Calculated properties

Q: What does r2SCAN+U give for FeO<sub>24</sub>P<sub>6</sub>Ta<sub>3</sub> [R3]?
A: The volume of the unit cell (hexagonal axes, 102 atoms) is 1437 Å³.

Task: estimate the r²SCAN result for Li2Sc2Pd2PbSn [P-4m2].
Answer: volume of the unit cell (Z = 1) 140.0 Å³ and volume per atom 17.50 Å³

Q: What does r²SCAN give for Au<sub>2</sub>CuKS<sub>2</sub> [P2<sub>1</sub>/m]?
A: The cell volume V (12 atoms) is 307.4 Å³.

Task: estimate the EAM (force field) result for CuAl5 [P4/mmm].
Answer: cell volume V (6 atoms) 88.57 Å³

Q: What does LDA give for HfRh<sub>4</sub>Zr [F-43m]?
A: The unit cell volume is 376.2 Å³ and the number of formula units Z is 4.

Task: estimate the MACE-MPA-0 (machine-learned potential) result for CoZnZr [P-62m].
Answer: unit-cell volume 140.6 Å³, number of atoms in the cell 9 and volume per atom 15.62 Å³

Task: estimate the PBEsol result for LaYS3 [P3m1].
Answer: conventional cell volume (5 atoms) 120.1 Å³

Q: What does PBE give for barium diiodide [Fm-3m]?
A: The unit cell volume (12 atoms) is 580.6 Å³.

Q: What does optB86b-vdW give for Pd3Si [Pnma]?
A: The unit cell volume is 232.5 Å³ and the number of atoms in the cell is 16.

Task: estimate the SevenNet-0 (machine-learned potential) result for tetragonal barium titanium oxide.
Answer: cell volume V (Z = 1) 67.90 Å³

Task: estimate the r2SCAN+rVV10 result for MoO3 [R3c].
Answer: cell volume (hexagonal axes) 307.9 Å³ and number of formula units Z 6

Task: estimate the PBEsol result for Al<sub>2</sub>FeO<sub>6</sub>Ru [C2/m].
Answer: volume of the unit cell (Z = 2) 227.0 Å³

Q: What does MACE-MPA-0 (machine-learned potential) give for FeZnTe2 [R3m] (remark: not the ground state)?
A: The cell volume V (hexagonal axes, Z = 3) is 344.2 Å³.

Task: estimate the r²SCAN result for Br<sub>2</sub>CdGe<sub>2</sub>Te<sub>2</sub> [P-3m1].
Answer: unit cell volume (Z = 1) 213.2 Å³

Q: What does PBEsol give for V2Ir3Zn [P4/mmm]?
A: The unit-cell volume is 81.10 Å³ and the number of atoms in the cell is 6.

Task: estimate the r²SCAN result for Au<sub>2</sub>HgS<sub>4</sub>Sn [C2/m].
Answer: unit-cell volume 389.3 Å³ and number of formula units Z 2

Q: What does PBEsol+D3(BJ) give for Br<sub>3</sub>I<sub>3</sub>Mg<sub>2</sub>Pb [Pm]?
A: The conventional cell volume (18 atoms) is 540.0 Å³.

Task: estimate the PBEsol result for BaBeHP [P3m1].
Answer: volume of the unit cell 66.62 Å³ and number of atoms in the cell 4

Q: What does r²SCAN give for Al<sub>4</sub>Cu<sub>3</sub>Ga<sub>4</sub>Ni [R3m]?
A: The conventional cell volume (hexagonal axes) is 548.6 Å³ and the number of formula units Z is 3.

Q: What does MACE-MPA-0 (machine-learned potential) give for Ni4N [Pm-3m]?
A: The unit cell volume is 50.15 Å³ and the number of formula units Z is 1.

Task: estimate the r2SCAN+U result for tripotassium hexafluorocobaltate [C2/m].
Answer: unit-cell volume 325.8 Å³ and number of formula units Z 2

Q: What does PBEsol give for BaCuLuS<sub>3</sub> [Cmcm]?
A: The cell volume V is 516.1 Å³ and the number of formula units Z is 4.

Q: What does SCAN give for HfMo<sub>2</sub>Ta [Fm-3m]?
A: The unit cell volume is 271.9 Å³, the number of formula units Z is 4 and the volume per atom is 16.99 Å³.

Q: What does r²SCAN give for Lu<sub>3</sub>O<sub>4</sub>ScTe<sub>3</sub> [Amm2]?
A: The unit-cell volume is 418.6 Å³, the number of atoms in the cell is 22 and the volume per atom is 19.03 Å³.